Simulation summary

Mg3STe2 (Cc), ε_biax = +0.75% in the (001) plane by PBEsol → computed minimum direct band gap 2.143 eV
P-62m TaN(11-20) on P42/mnm TiO2(100) by r2SCAN+rVV10 with HSE06 band edges (remark: this method failed a lab check: a barrier's change between two metals on one substrate) → barrier height ΦBn 0.55 eV, barrier height ΦBp 2.83 eV
Ba5Co4MnO14 (P2_1) by r2SCAN+U → effective density of states in the valence band at 300 K 3.7e+20 per cm³, splitting between the top valence band and the next same-spin band 0.00 eV, magnitude of the VBM offset between spin channels 0.12 eV
Ir3PdZr4 (Pm) by r²SCAN → principal EFG component Vzz at the Pd site -4.48 ×10²¹ V/m², asymmetry parameter η of the Pd EFG tensor 0.58, size of the Pd NMR quadrupolar coupling CQ 71.5 MHz, highest nuclear quadrupole resonance frequency of palladium 20.3 MHz
Ni2Si2Ti (I4/mmm), neutral C_i, 25-atom simulation cell by HSE06 → density of states within about 0.4 eV of the Fermi energy 0.404 states/eV per atom
Ca4N2PbTl (Amm2) by r²SCAN → Pb 6p orbital occupancy per atom 3.0, occupied Pb 6p band centre relative to EF -1.82 eV, N 2p orbital occupancy per atom 4.8, occupied N 2p band centre relative to EF -1.46 eV
beta-CsBiS2 (P21/c) by r2SCAN+rVV10 → 46 component of the elastic stiffness tensor in Voigt notation 1.4 GPa
Br4SnYb (P2/m) by r2SCAN+rVV10 → E_hull 52 meV atom⁻¹, cohesive energy Ec 3.43 eV per atom, mass per unit volume 5.18 g/cm³, formation energy per atom including spin-orbit coupling -1.464 eV per atom